r²SCAN+rVV10 gives Sr2In3Bi3 (Pmmm, no. 47) an elastic constant (C11) of 64.6 GPa, an elastic constant (C12) of 33.2 GPa, an elastic constant (C13) of 30.6 GPa, an elastic constant (C22) of 54.8 GPa, an elastic constant (C23) of 30.9 GPa and an elastic constant (C33) of 57.3 GPa.
r²SCAN predicts that BaSr6 (P-1, no. 2) has an elastic constant (C11) of 26.3 GPa, an elastic constant (C12) of 5.7 GPa, an elastic constant (C13) of 1.8 GPa, an elastic constant (C22) of 21.7 GPa, an elastic constant (C23) of 8.4 GPa and an elastic constant (C33) of 24.1 GPa.
r²SCAN predicts that LaY3Mg (C2/m, no. 12) has an elastic constant (C11) of 56.0 GPa, an elastic constant (C12) of 25.1 GPa, an elastic constant (C13) of 24.1 GPa, an elastic constant (C22) of 62.6 GPa, an elastic constant (C23) of 29.5 GPa and an elastic constant (C33) of 56.8 GPa.
r²SCAN+rVV10 and r²SCAN predicts that BaSrMgAsP (Cmc21, no. 36) has an elastic constant (C11) of 94.6 GPa, an elastic constant (C12) of 30.6 GPa, an elastic constant (C13) of 26.1 GPa, an elastic constant (C22) of 77.1 GPa, an elastic constant (C23) of 29.5 GPa and an elastic constant (C33) of 58.7 GPa.
r²SCAN+rVV10 predicts that In2(C2O4)(SeO3)2·4H2O (P-1, no. 2) has an elastic constant (C45) of 3.7 GPa, an elastic constant (C46) of 1.8 GPa and an elastic constant (C56) of -4.3 GPa.
r²SCAN gives Sr2Co2Ge2C (C2/m, no. 12) an elastic constant (C46) of 9.5 GPa.
r²SCAN+U gives PbMn(PO4)2 (C2/m, no. 12) an elastic constant (C46) of -12.5 GPa.
r²SCAN gives Au3Al (C2/m, no. 12) an elastic constant (C46) of -5.7 GPa.
r²SCAN predicts that Pb2As3O6Br (P21/m) has an elastic constant (C46) of -2.1 GPa.
r²SCAN+U predicts that CsUF6 (R-3, no. 148) has an elastic constant (C11) of 34.2 GPa, an elastic constant (C12) of 10.0 GPa, an elastic constant (C13) of 2.6 GPa, an elastic constant (C33) of 30.0 GPa, an elastic constant (C44) of 3.1 GPa and an elastic constant (C14) of -2.4 GPa.
r²SCAN predicts that Ca2NiCu4Ga3 (P-4m2, no. 115) has an elastic constant (C11) of 101 GPa, an elastic constant (C12) of 64.8 GPa, an elastic constant (C13) of 81.6 GPa, an elastic constant (C33) of 116 GPa, an elastic constant (C44) of 27.5 GPa and an elastic constant (C66) of 27.8 GPa.
r²SCAN+rVV10 predicts that CuSb6O8(SO4)2 (P-1, no. 2) has an elastic constant (C44) of 15.4 GPa, an elastic constant (C55) of 20.0 GPa, an elastic constant (C66) of 34.6 GPa, an elastic constant (C14) of -2.7 GPa, an elastic constant (C15) of -6.9 GPa and an elastic constant (C16) of -4.1 GPa.
r²SCAN gives Sr3Cu4Zn2 (C2/m, no. 12) an elastic constant (C11) of 71.8 GPa, an elastic constant (C12) of 26.9 GPa, an elastic constant (C13) of 23.5 GPa, an elastic constant (C22) of 89.2 GPa, an elastic constant (C23) of 43.4 GPa and an elastic constant (C33) of 61.9 GPa.
r²SCAN+U gives Cs4Ni3F10 (Cmce, no. 64) an elastic constant (C44) of 14.7 GPa, an elastic constant (C55) of 21.1 GPa and an elastic constant (C66) of 14.7 GPa.
r²SCAN predicts that YScCuAl (F-43m, no. 216) has an elastic constant (C11) of 110 GPa, an elastic constant (C12) of 61.3 GPa and an elastic constant (C44) of 45.9 GPa.
r²SCAN gives La6CoRu (R-3, no. 148) an elastic constant (C15) of -2.0 GPa.
r²SCAN gives SrCu2Si (P63/mmc, no. 194) an elastic constant (C11) of 180 GPa, an elastic constant (C12) of 56.6 GPa, an elastic constant (C13) of 19.4 GPa, an elastic constant (C33) of 113 GPa and an elastic constant (C44) of 16.0 GPa.
r²SCAN+U gives CaVP2O7 (P-1, no. 2) an elastic constant (C24) of -1.6 GPa, an elastic constant (C25) of -0.6 GPa, an elastic constant (C26) of 13.3 GPa, an elastic constant (C34) of -13.3 GPa, an elastic constant (C35) of -3.5 GPa and an elastic constant (C36) of -15.7 GPa.
r²SCAN predicts that YMgNi (C2/m, no. 12) has an elastic constant (C44) of 45.0 GPa, an elastic constant (C55) of 35.1 GPa, an elastic constant (C66) of 35.4 GPa, an elastic constant (C15) of -0.8 GPa, an elastic constant (C25) of -2.4 GPa and an elastic constant (C35) of 2.4 GPa.
r²SCAN predicts that Ti3Ni3PdAs4 (Pm, no. 6) has an elastic constant (C11) of 204 GPa, an elastic constant (C12) of 107 GPa, an elastic constant (C13) of 99.9 GPa, an elastic constant (C22) of 222 GPa, an elastic constant (C23) of 115 GPa and an elastic constant (C33) of 270 GPa.
r²SCAN predicts that Zr4N3 (I4/mmm, no. 139) has an elastic constant (C11) of 301 GPa, an elastic constant (C12) of 231 GPa, an elastic constant (C13) of 130 GPa, an elastic constant (C33) of 372 GPa, an elastic constant (C44) of 125 GPa and an elastic constant (C66) of 72.2 GPa.
r²SCAN predicts that Zr3Ti2 (C2/c, no. 15) has an elastic constant (C11) of 172 GPa, an elastic constant (C12) of 70.9 GPa, an elastic constant (C13) of 72.9 GPa, an elastic constant (C22) of 147 GPa, an elastic constant (C23) of 77.3 GPa and an elastic constant (C33) of 146 GPa.
r²SCAN+rVV10 predicts that Ga2BiAs (R3m, no. 160) has an elastic constant (C11) of 100 GPa, an elastic constant (C12) of 35.8 GPa, an elastic constant (C13) of 28.5 GPa, an elastic constant (C33) of 114 GPa, an elastic constant (C44) of 27.8 GPa and an elastic constant (C14) of -8.4 GPa.
r²SCAN+rVV10 predicts that CsAgTeS3 (P21/c, no. 14) has an elastic constant (C11) of 30.3 GPa, an elastic constant (C12) of 14.8 GPa, an elastic constant (C13) of 14.4 GPa, an elastic constant (C22) of 41.4 GPa, an elastic constant (C23) of 9.8 GPa and an elastic constant (C33) of 33.6 GPa.